Pd$_4$Ru$_3$Fe$_8$Mn in No. 99 / MACE-MPA-0 (machine-learned potential) / shear modulus (Hill average): 78.04 GPa / Young's modulus (Hill average): 199.8 GPa / elastic constant C11: 268.3 GPa / elastic constant C12: 41.27 GPa / elastic constant C13: 131.8 GPa / elastic constant C33: 223.5 GPa
Cd$_2$TlMn$_3$Ti$_6$ in No. 65 / PET-OMat-S (machine-learned potential) / shear modulus (Hill average): 37.15 GPa / Young's modulus (Hill average): 100.2 GPa / Poisson's ratio (Hill average): 0.348 / longitudinal speed of sound in a polycrystal: 4.613 km/s / transverse speed of sound in a polycrystal: 2.228 km/s / elastic Debye temperature: 294.1 K
MgAg2SiS2Se2 in C2 / PBEsol / shear modulus (Hill average): 16.12 GPa / Young's modulus (Hill average): 44.42 GPa / Poisson's ratio (Hill average): 0.378 / longitudinal speed of sound in a polycrystal: 4.282 km/s / transverse speed of sound in a polycrystal: 1.897 km/s
ordered Ga$_{0.2}$Al$_{0.8}$P in No. 119 / MACE-MPA-0 (machine-learned potential) / shear modulus (Hill average): 43.68 GPa / Young's modulus (Hill average): 113.2 GPa / elastic constant C11: 162.1 GPa / elastic constant C12: 40.42 GPa / elastic constant C13: 74.76 GPa / elastic constant C33: 128.7 GPa
ZnCu$_2$SiSe$_2$Te$_2$ in No. 42 / PBEsol / shear modulus (Hill average): 27.58 GPa / Young's modulus (Hill average): 72.44 GPa / Poisson's ratio (Hill average): 0.314 / longitudinal speed of sound in a polycrystal: 4.240 km/s / transverse speed of sound in a polycrystal: 2.210 km/s / elastic Debye temperature: 257.8 K
MnCuNaTe$_2$ in No. 156 / SevenNet-0 (machine-learned potential) / shear modulus (Hill average): 9.05 GPa / Young's modulus (Hill average): 24.32 GPa / elastic constant C11: 51.58 GPa / elastic constant C12: 25.76 GPa / elastic constant C13: 16.14 GPa / elastic constant C33: 29.33 GPa
AlCu$_3$Co$_2$Ni$_6$ in No. 71 / MACE-MPA-0 (machine-learned potential) / shear modulus (Hill average): 76.21 GPa / Young's modulus (Hill average): 199.3 GPa / highest zone-centre vibration of the computed cell: 320.2 cm⁻¹ / energy of mixing from Ni6Cu5Al and Ni6Co5Al in the Immm structure: 21.24 meV/atom / Poisson's ratio (Hill average): 0.308 / longitudinal speed of sound in a polycrystal: 5.716 km/s
Cd3Hg2STe4 in R3m / PET-OMat-S (machine-learned potential) / shear modulus (Hill average): 13.86 GPa / Young's modulus (Hill average): 36.87 GPa / elastic constant C11: 58.59 GPa / elastic constant C12: 26.34 GPa / elastic constant C13: 23.34 GPa / elastic constant C33: 62.53 GPa
Al$_3$Mo$_2$ in No. 43 / PET-OMAD-S (machine-learned potential) / shear modulus (Hill average): 73.46 GPa / Young's modulus (Hill average): 190.0 GPa / Poisson's ratio (Hill average): 0.293 / longitudinal speed of sound in a polycrystal: 6.406 km/s / transverse speed of sound in a polycrystal: 3.464 km/s / elastic Debye temperature: 468.8 K
LaPbBi2 in P4/mmm / PET-OMat-S (machine-learned potential) / shear modulus (Hill average): 16.76 GPa / Young's modulus (Hill average): 45.20 GPa / elastic constant C11: 59.25 GPa / elastic constant C12: 44.26 GPa / elastic constant C13: 42.25 GPa / elastic constant C33: 71.99 GPa
Hg$_4$Cd$_3$SSe$_6$ in No. 8 / Stillinger-Weber (force field) / shear modulus (Hill average): 24.49 GPa / Young's modulus (Hill average): 63.83 GPa / Poisson's ratio (Hill average): 0.303 / longitudinal speed of sound in a polycrystal: 3.495 km/s / transverse speed of sound in a polycrystal: 1.858 km/s / elastic Debye temperature: 204.8 K
PbCuH$_6$ in No. 166 / PET-OMat-S (machine-learned potential) / shear modulus (Hill average): 10.74 GPa / Young's modulus (Hill average): 29.30 GPa / elastic constant C11: 54.34 GPa / elastic constant C12: 32.06 GPa / elastic constant C13: 21.90 GPa / elastic constant C33: 61.54 GPa
SnGa$_2$CdAs$_4$ in No. 121 / PET-OMat-S+D3(BJ) (machine-learned potential) / shear modulus (Hill average): 25.07 GPa / Young's modulus (Hill average): 65.96 GPa / elastic constant C11: 79.48 GPa / elastic constant C12: 49.47 GPa / elastic constant C13: 48.79 GPa / elastic constant C33: 82.54 GPa
TiCaCl$_6$ in No. 148 / PET-OMat-S (machine-learned potential) / shear modulus (Hill average): 10.55 GPa / Young's modulus (Hill average): 25.08 GPa / elastic constant C11: 24.65 GPa / elastic constant C12: 1.26 GPa / elastic constant C13: 10.48 GPa / elastic constant C33: 33.15 GPa
BaNaSF in No. 129 / N12 / shear modulus (Hill average): 21.19 GPa / Young's modulus (Hill average): 54.39 GPa / elastic constant C11: 83.99 GPa / elastic constant C12: 15.90 GPa / elastic constant C13: 29.29 GPa
CsLiOsO4 in I-4 / MACE-MPA-0 (machine-learned potential) / shear modulus (Hill average): 8.83 GPa / Young's modulus (Hill average): 23.55 GPa / elastic constant C11: 43.87 GPa / elastic constant C12: 7.10 GPa / elastic constant C13: 17.97 GPa / elastic constant C33: 38.45 GPa
Ag$_2$TiSc in No. 51 / SevenNet-l3i5 (machine-learned potential) (remark: doubtful: it relaxed to a cell whose proportions differ from the given one's by over 8%) / shear modulus (Hill average): 25.02 GPa / Young's modulus (Hill average): 69.35 GPa / Poisson's ratio (Hill average): 0.386 / longitudinal speed of sound in a polycrystal: 4.467 km/s / transverse speed of sound in a polycrystal: 1.925 km/s / elastic Debye temperature: 242.8 K
ordered MgPtAl$_{0.5}$Ga$_{0.5}$ in No. 187, 1 + 1 superlattice / PET-OMat-S (machine-learned potential) / shear modulus (Hill average): 42.63 GPa / Young's modulus (Hill average): 113.3 GPa / highest zone-centre vibration of the computed cell: 318.7 cm⁻¹ / Poisson's ratio (Hill average): 0.329 / longitudinal speed of sound in a polycrystal: 4.316 km/s / transverse speed of sound in a polycrystal: 2.179 km/s
SrAu2ZnSn in I-4m2 / PET-OMAD-S (machine-learned potential) / shear modulus (Hill average): 16.29 GPa / Young's modulus (Hill average): 45.32 GPa / elastic constant C11: 84.91 GPa / elastic constant C12: 48.76 GPa / elastic constant C13: 72.22 GPa / elastic constant C33: 100.0 GPa
Sn$_3$Br$_2$I$_4$ in No. 164 / rVV10 / shear modulus (Hill average): 7.18 GPa / Young's modulus (Hill average): 18.97 GPa / elastic constant C11: 28.97 GPa / elastic constant C12: 13.20 GPa
Hf$_6$B$_3$N$_2$ in No. 12 / PET-OMat-S (machine-learned potential) / shear modulus (Hill average): 114.5 GPa / Young's modulus (Hill average): 283.6 GPa / highest zone-centre vibration of the computed cell: 656.7 cm⁻¹ / Poisson's ratio (Hill average): 0.238 / longitudinal speed of sound in a polycrystal: 5.274 km/s / transverse speed of sound in a polycrystal: 3.091 km/s
Mg$_3$BN$_3$ (magnesium boron nitride) in No. 123 / PBEsol / shear modulus (Hill average): 51.75 GPa / Young's modulus (Hill average): 135.9 GPa / elastic constant C11: 281.7 GPa / elastic constant C12: 23.37 GPa / elastic constant C13: 51.78 GPa
AlHfZr$_4$N$_6$ in No. 12 / PET-OMat-S (machine-learned potential) / shear modulus (Hill average): 93.17 GPa / Young's modulus (Hill average): 230.7 GPa / Poisson's ratio (Hill average): 0.238 / longitudinal speed of sound in a polycrystal: 6.239 km/s / transverse speed of sound in a polycrystal: 3.657 km/s / elastic Debye temperature: 513.4 K
Cu$_{10}$AuAg$_5$ in No. 71 / EAM (force field) / shear modulus (Hill average): 20.27 GPa / Young's modulus (Hill average): 57.40 GPa / highest zone-centre vibration of the computed cell: 218.3 cm⁻¹ / energy of mixing from Au3Cu5 and Ag3Cu5 in the Cmmm structure: 1.287 meV/atom / Poisson's ratio (Hill average): 0.416 / longitudinal speed of sound in a polycrystal: 3.746 km/s